Calculated properties

Task: estimate the LDA+SOC result for delta1-molybdenum mononitride (+1.2% shear, axes [11-20] and [0001]).
Answer: density of states within about 0.2 eV of the Fermi level 0.551 states/eV per atom and mean Fermi velocity 6.158 10⁵ m/s

Task: estimate the optB88-vdW result for Heusler Ni2CuSn (+1% strain applied along the [110] axis).
Answer: density of states within about 0.2 eV of the Fermi level 0.578 states/eV per atom, mean Fermi velocity 5.875 10⁵ m/s, energy relative to the unstrained cell 0.122 meV/atom and uniaxial stress, positive in tension 0.426 GPa

Q: What does WC give for CdO (Fm-3m)?
A: The density of states within about 0.2 eV of the Fermi level is 0.238 states/eV per atom and the mean Fermi velocity is 2.339 10⁵ m/s.

Q: What does r2SCAN meta-GGA give for the (010) face of orthorhombic ordered In0.8Ga0.2Te (No. 71) (6.1 Å thick layer) (remark: doubtful)?
A: The density of states within about 0.2 eV of the Fermi level is 0.289 states/eV per atom.

Task: estimate the DFT-LDA result for the (001) surface of Au2Al (I41/amd) (22.8 Å film).
Answer: density of states within about 0.2 eV of the Fermi level 0.317 states/eV per atom

Task: estimate the GGA-PBEsol result for a thin (110)-oriented layer of Ga1 Ni1 Ta1 (t ≈ 12 Å, outermost Ga atoms replaced with Sn).
Answer: density of states within about 0.2 eV of the Fermi level 0.703 states/eV per atom

Q: What does MS0 give for the (010) face of orthorhombic Sc2 Se1 Si1 (No. 63) (10.4 Å thick layer)?
A: The density of states within about 0.2 eV of the Fermi level is 0.423 states/eV per atom.

Task: estimate the HSE06 hybrid DFT result for the (11-20) face of trigonal Ba1 Ga2 Mg1 Zn2 (No. 164) (6.6 Å thick layer).
Answer: density of states within about 0.2 eV of the Fermi level 0.267 states/eV per atom

Q: What does HSE06 hybrid DFT give for orthorhombic Ni1 Si3 Zr1 (No. 65)?
A: The density of states within about 0.2 eV of the Fermi level is 0.155 states/eV per atom.

Task: estimate the HSE06 hybrid DFT result for orthorhombic Ca1 Ge4 Mn4 Sr1 (No. 65).
Answer: density of states within about 0.2 eV of the Fermi level 0.293 states/eV per atom, spin polarisation near the Fermi level -34.03 % and largest spin moment on one atom 4.315 μB

Task: estimate the GGA-PBEsol result for orthorhombic Co5 Cu1 (No. 65) (under biaxial strain of +2.25% in the (100) plane).
Answer: density of states within about 0.2 eV of the Fermi level 1.093 states/eV per atom, spin polarisation near the Fermi level -69.06 %, largest spin moment on one atom 1.699 μB, energy relative to the unstrained cell 8.265 meV/atom and mean in-plane stress, positive in tension 5.024 GPa

Q: What does TM give for monoclinic Ag1 Al7 (No. 12) (in the CuAl7 lattice)?
A: The density of states within about 0.2 eV of the Fermi level is 0.367 states/eV per atom.